{"formula": "hexagonal PbBrI", "sg": "P-62m, no. 189", "xc": "r²SCAN-L", "conventional cell volume [Å³]": 294.6, "number of atoms in the cell": 9, "volume per atom [Å³]": 32.74}